{"compound": "Zr₃GeO₈", "space_group": "I4̄2m, tetragonal", "system": "temperature: 600", "method": "Boltzmann equation in the hybrid HSE06", "direction-averaged lattice thermal conductivity κ_lat at 600 K from the HSE06 phonon BTE [W m⁻¹ K⁻¹]": 2.22, "κ_L along the lowest-κ direction at 600 K (HSE06, BTE) [W m⁻¹ K⁻¹]": 1.89, "κ_L anisotropy (max/min) at 600 K from the HSE06 phonon BTE": 1.26, "avg. phonon linewidth/frequency (600 K, BTE, HSE06) [%]": 7.33, "relative weight of the Wigner coherence term in κ_lat at 600 K (BTE with the HSE06 hybrid functional) [%]": 40.75}